DFT results

C10H4N2S2 (No. 14)
functional: r2SCAN+rVV10
unit-cell volume: 433.9 Å³
number of atoms in the cell: 36

Mg4GaBi2 (P1)
functional: r²SCAN
unit-cell volume: 344.8 Å³
number of formula units Z: 2
volume per atom: 24.63 Å³